DFT results

HfTa3N6 [P21/m]
functional: r2SCAN+rVV10
r2SCAN+rVV10 work of adhesion W$_{ad}$ with Cu(001): 1.51 J/m^2

Y2N [R-3m], partner: Cu(001)
functional: r2SCAN+rVV10
r2SCAN+rVV10 work of adhesion W$_{ad}$ with Cu(001): 2.98 J/m^2
r2SCAN+rVV10 wetting ratio with Cu(001): 0.73
interface energy with Cu(001) (r2SCAN+rVV10): 0.15 J/m^2